DFT results

With PET-OMat-S+D3(BJ) (machine-learned potential), we obtain for tetragonal Bi1 O2 Te1 Y1 (space group #107) a conventional cell volume of 192.8 Å³ and a number of formula units Z of 2.

With GGA-PBE, we obtain for tetragonal Si1 V1 Zr1 (space group #139) a unit cell volume of 197.2 Å³ and a number of formula units Z of 4.

Calculations on trigonal Ag1 Cs2 I6 La1 (space group #164) with optB88-vdW yield a unit cell volume (Z = 1) of 440.6 Å³ and a volume per atom of 44.06 Å³.

Calculations on Cs2Na2HgAs2 (space group R-3m) with HSE06 yield a unit-cell volume (hexagonal axes, Z = 3) of 819.5 Å³ and a volume per atom of 39.02 Å³.

Calculations on tetragonal F1 H2 Na3 (space group #139) with GGA-PBEsol yield a conventional cell volume (12 atoms) of 158.3 Å³ and a volume per atom of 13.19 Å³.

Calculations on Hf2ZrS6 (space group Cm) with r²SCAN yield a conventional cell volume (Z = 2) of 410.0 Å³ and a volume per atom of 22.78 Å³.

With GGA-PBE, we obtain for tetragonal Hg1 I4 Li2 (space group #111) a cell volume (Z = 1) of 269.0 Å³ and a volume per atom of 38.43 Å³.

With LDA, we obtain for tetragonal Cd1 Mg1 Pd2 Sr1 (space group #119) a conventional cell volume (Z = 2) of 210.3 Å³ and a volume per atom of 21.03 Å³.

Calculations on NiHgF3 (space group Pm-3m) with GGA-PBEsol yield a unit cell volume (5 atoms) of 64.04 Å³ and a volume per atom of 12.81 Å³.

Calculations on cubic Eu1 La1 Mg2 (space group #225) with SOGGA yield a cell volume of 478.6 Å³ and a number of atoms in the cell of 16.

Calculations on tetragonal Ge1 Hg2 P8 Sn3 Zn2 (space group #81) with r²SCAN+rVV10 yield a volume of the conventional unit cell of 367.4 Å³ and a number of formula units Z of 1.

Calculations on SrMn7O12 (space group Im-3) with r²SCAN yield a unit cell volume of 405.6 Å³ and a number of formula units Z of 2.

With r²SCAN+rVV10, we obtain for BaAgSb (space group I41md) a unit cell volume (12 atoms) of 377.8 Å³.

With r²SCAN+rVV10, we obtain for monoclinic Mo1 Pt1 Se4 (space group #12) a unit-cell volume of 256.8 Å³, a number of formula units Z of 2 and a volume per atom of 21.40 Å³.

With r²SCAN, we obtain for Ti4MoGeSi2 (space group Imm2) a volume of the conventional unit cell (Z = 2) of 240.9 Å³ and a volume per atom of 15.06 Å³.

With GGA-PBEsol, we obtain for rhombohedral In1 Na1 Se2 (space group #166) a unit cell volume (hexagonal axes) of 285.9 Å³, a number of atoms in the cell of 12 and a volume per atom of 23.83 Å³.